{"formula": "rhombohedral VSiF₆", "sg": "R3̄, rhombohedral", "case": "300 K", "xc": "r2SCAN+U", "lattice thermal conductivity [W/(m K)]": 8.8, "isotopically pure lattice thermal conductivity [W/(m K)]": 8.8, "lattice thermal conductivity in 100 nm grains [W/(m K)]": 6.2, "lattice thermal diffusivity [mm²/s]": 3.3, "isochoric heat capacity [MJ/(m³ K)]": 2.68, "heat capacity weighted anharmonic linewidth percent of frequency": 1.5}
{"formula": "Hf2AlC", "sg": "R3m", "xc": "PET-OMAD-S (machine-learned potential)", "shear modulus (Hill average) [GPa]": 82.92, "Young's modulus (Hill average) [GPa]": 203.8, "elastic constant C11 [GPa]": 244.8, "elastic constant C12 [GPa]": 71.94, "elastic constant C13 [GPa]": 66.70, "elastic constant C33 [GPa]": 229.4}